First-principles data

Within r²SCAN+D3(BJ), C14H8N2Se3 (Pca21) (at 2 GPa) is found to have a hole effective mass (harmonic mean over directions) of 3.428 m0.

Within GGA-PBEsol, Sr2ScAgO6 (strontium scandium silver oxide) (Fm-3m) (remark: doubtful) is found to have a hole effective mass (harmonic mean over directions) of 1.210 m0.

C4O2Se4 (P2_1/c) was studied in SCAN (remark: doubtful), where its hole effective mass (harmonic mean over directions) equals 3.668 m0.

Within r²SCAN+rVV10, Ti2PtSe6 (P-31m) (remark: doubtful: the gap is so narrow that the bands may be inverted) is found to have a hole effective mass (harmonic mean over directions) of 0.266 m0.